Computed values

Compound	Symmetry	System	Theory	Remark	Defect formation energy at mid-gap [eV]
yavapaiite-type BaGe(PO4)2	-	F_{O} defect, 4i site at (0.32, 0, 0.88), under the growth conditions most favorable for the defect	r2SCAN with HSE06 band edges	-	0.64
Zn8TeSe7	F-43m	Zn vacancy, site 16e at 0.62 0.62 0.62, in the growth that favours it most	r2SCAN with HSE06 band edges	further charges may be stable	1.35
CuScHfS4	Imma	Cu vacancy, in the growth that favours it most	r2SCAN with HSE06 band edges	-	0.29
triclinic C6H3N2SBr	P-1	V_{N} defect, 2i site at (0.31, 0.73, 0.94), in equilibrium with the host's decomposition products	r2SCAN+rVV10 with HSE06 band edges	-	2.33
monoclinic Zn3TeSe2	Cc	Al_{Zn} defect, lattice site 4a (0 0.08 0), growth environment most favourable for its incorporation	r2SCAN+rVV10 with HSE06 band edges	-	0.06
orthorhombic Y2S3	Pnma	V_{S} defect, 4c site (0.27, 0.25, 0.19), most favorable growth conditions for this defect	r2SCAN with HSE06 band edges	further charges may be stable	-1.09
monoclinic YP5O14	C2/c	V_{Y} defect, 4e site at (0, 0.47, 0.25), most favorable growth conditions for the defect	r2SCAN with HSE06 band edges	-	2.55
hexagonal CaAgBi	P63mc	Cr_{Ca} defect, in the growth regime where the defect forms most readily	r2SCAN+rVV10 with HSE06 band edges	further charges may be stable	0.94
cinnabar-type HgSe	P3221	H_{i} defect, in the growth regime where the defect forms most readily	r2SCAN+rVV10 with HSE06 band edges	further charges may be stable	1.16
Cu2GaAlTe4	I-4	Cu vacancy, site 2c at 0 0.5 0.25, in the growth that favours it most	r2SCAN+rVV10 with HSE06 band edges	-	-0.34
MnP4	Cc	Si on P's site, site 4a at 0.03 0.42 0.76, in the growth that favours it most	r2SCAN with HSE06 band edges	-	0.41
4H-Ge	-	As_{Ge} defect, Wyckoff position 4f (1/3, 2/3, 0.16), most favorable growth conditions for the defect	r2SCAN with HSE06 band edges	-	0.58